monoclinic HfO₂, Sr–Zr defect pair (SrHf–ZrHf) by r2SCAN (remark: the host may rearrange around Sr_Hf–Zr_Hf(+2); the host may rearrange around Sr_Hf(+2)) -> binding energy for Sr_{Hf}[2+] + Zr_{Hf}[0] ⇌ (Sr_{Hf}–Zr_{Hf})[2+] (positive = bound) -0.22 eV
theta-Al₂O₃ in C2/m, No. 12, Hf–N defect pair (HfAl–NO) by PBE0 -> binding energy for Hf_{Al}[1+] + N_{O}[1+] ⇌ (Hf_{Al}–N_{O})[2+] (positive = bound) -0.67 eV, binding energy for Hf_{Al}[1+] + N_{O}[0] ⇌ (Hf_{Al}–N_{O})[1+] (positive = bound) -0.17 eV, binding energy for Hf_{Al}[1+] + N_{O}[1-] ⇌ (Hf_{Al}–N_{O})[0] (positive = bound) 0.96 eV, binding energy for Hf_{Al}[0] + N_{O}[1-] ⇌ (Hf_{Al}–N_{O})[1-] (positive = bound) 0.45 eV, binding energy for Hf_{Al}[1-] + N_{O}[1-] ⇌ (Hf_{Al}–N_{O})[2-] (positive = bound) -0.03 eV